crystal & symmetry & method & remark & result \\
\hline
1T-PtSe2 & P-3m1 & DFT (LDA) & - & cell volume V (3 atoms) 57.40 Å³ \\
CaMgTe$_2$ & No. 156 & PET-OMAD-S (machine-learned potential) & - & cell volume V (Z = 1) 152.3 Å³ \\
InAl$_2$PAs$_2$ & No. 44 & DFT-PBEsol & - & cell volume V (12 atoms) 283.9 Å³; volume per atom 23.66 Å³ \\
Cd4Zn3S6Se & R3m & DFT-PBEsol & - & cell volume V (hexagonal axes) 953.4 Å³; number of formula units Z 3 \\
Pt$_{10}$As$_3$Te$_{17}$ & No. 1 & DFT-r2SCAN & - & cell volume V (Z = 1) 749.1 Å³; volume per atom 24.97 Å³ \\
LaCdGa & P-6m2 & DFT-PBEsol & - & cell volume V 73.04 Å³; number of atoms in the cell 3; volume per atom 24.35 Å³ \\
Cu$_2$Mg$_9$S$_{10}$ & No. 164 & DFT-PBEsol & - & cell volume V 356.2 Å³; number of atoms in the cell 21 \\
Cr$_6$Ga$_2$GeCN$_2$ & No. 63 & DFT-r2SCAN & - & cell volume V 562.1 Å³; number of formula units Z 4; volume per atom 11.71 Å³ \\
SrPdSn$_2$Si & No. 107 & HSE12s & - & cell volume V 233.0 Å³; number of formula units Z 2 \\
Cd$_2$MnS$_3$ & No. 186 & SOGGA & not the ground state & cell volume V (Z = 2) 279.9 Å³; volume per atom 23.32 Å³ \\
HfMoS$_3$Te & No. 156 & rVV10 & - & cell volume V (6 atoms) 133.4 Å³; volume per atom 22.24 Å³ \\
Li4Cl3F & Pm-3m & PET-OMAD-S (machine-learned potential) & - & cell volume V (Z = 1) 116.5 Å³ \\
CuAl2-type In$_2$Cu & - & MACE-MPA-0 (machine-learned potential) & - & cell volume V (12 atoms) 243.5 Å³ \\
GaCl2 & Pnna & DFT-PBEsol & - & cell volume V (24 atoms) 636.1 Å³ \\
KTaF$_6$ & No. 132 & SevenNet-l3i5 (machine-learned potential) & - & cell volume V (16 atoms) 284.8 Å³; volume per atom 17.80 Å³ \\
Rb2Li3MnO4 & Ibam & PBE+U & - & cell volume V (40 atoms) 578.8 Å³ \\